Simulation summary

At the r²SCAN level, fluorite protactinium dioxide shows a bulk modulus of 220 GPa.

At the r2SCAN+rVV10 level, SnHgI2 (R3m) shows an energy above hull of 94 meV/atom, a cohesive energy of 2.08 eV/atom, a density of 5.93 g/cm³ and a formation energy with spin-orbit coupling of -0.262 eV/atom.

At the HSE06 level, a neutral Cu-on-Ru antisite defect (site 2 of 2) in Al6CuNi3Ru2 (P4mm) (48-atom cell, from the pure elements) (remark: doubtful: it includes the strain energy of another functional's geometry) shows a formation energy of 0.70 eV.

At the r²SCAN level, Ir5RuNb6 (C2/m) shows a field gradient Vzz (Ru) of 6.53 ×10²¹ V/m², a field gradient's asymmetry (Ru) of 0.07, a quadrupole coupling size (Ru) of 72.7 MHz and a highest NQR line (Ru) of 21.8 MHz.

At the PBEsol level, BaSrCdAs2 (Cmc21) shows a calculated smallest direct gap of 0.581 eV.

According to r²SCAN, anatase titania (I4_1/amd) has a lattice constant a of 3.778 Å and a lattice constant c of 9.583 Å. As measured, TiO2 (I41/amd) has a = 3.79, c = 9.51 Å (anatase).

According to HSE06, MgGeAs2 (I-42d) has a calculated least direct gap of 1.51 eV, a calculated band gap with spin-orbit coupling of 1.44 eV, a density of 4.15 g/cm³ and an energy above competing phases of 8 meV/atom.

According to HSE06+BSE, wolframite-type gallium niobate has a binding energy of the lowest direct exciton of 0.478 eV and a refractive index at 589 nm with excitons of 2.367.

At the r2SCAN+SOC level, holes in anhydrite (CaSO4) (Cmcm) shows a Seebeck coefficient at 900 K (doping 1e+18 per cm³) of 860 μV/K, a Seebeck coefficient at 900 K (doping 1e+19 per cm³) of 661 μV/K, a Seebeck coefficient at 900 K (doping 1e+20 per cm³) of 463 μV/K and a Seebeck coefficient at 900 K (doping 1e+21 per cm³) of 268 μV/K.

According to r2SCAN+rVV10 with HSE06 band edges, RbH(110) (Fm-3m) on a HfS3(001) (P2_1/m) substrate has a valence offset (film less substrate) of 1.31 eV and a conduction offset (film less substrate) of 3.27 eV.

According to r²SCAN, dhcp aluminum has a width of hyperbolic range of 0.00 eV and a mean interband ε2 from 800 to 2500 nm of 98.

At the r²SCAN level, S substituting for O paired with F substituting for O in monoclinic hafnia (P2_1/c) (remark: F_O–S_O(+7) is lower with its parts further apart; F_O–S_O(+7) may not be converged; F_O–S_O(+5) may not be converged; a level of F_O–S_O may be missing) shows a transition level above valence band (+7/+5) of 0.01 eV.

According to HSE06, a (110) slab of NiLa2O3F2 (Cccm) (outermost layer La, subsurface F, from the bulk band edges) has a surface ionization energy of 3.89 eV.

At the r2SCAN+rVV10 level, YLa3Sb4 (Cmmm) shows a volume of 33.5 Å³/atom.

At the r2SCAN+rVV10 level, LaOI (P4/nmm) shows an exfoliation energy of 16.2 meV/Å², an exfoliation energy of 47 meV/atom, a layer ionisation energy of 6.89 eV and a layer electron affinity of 2.97 eV.

At the HSE06 level, Al3Ga2PAs4 (Imm2) shows a calculated smallest direct gap of 2.059 eV.